Calculations on PtCu4 (space group #71) with MEAM (force field) yield a unit cell volume (Z = 2) of 125.4 Å³ and a volume per atom of 12.54 Å³.
Calculations on Tl2PuI4Br2 (space group P-1) with r2SCAN+U yield a unit cell volume (9 atoms) of 379.6 Å³.